## Al3InP2Sb2 (space group #8)
hybrid DFT (HSE06) results
shortest distance from Al to its first shell of neighbours: 2.373 Å
longest distance from Al to its first shell of neighbours: 2.685 Å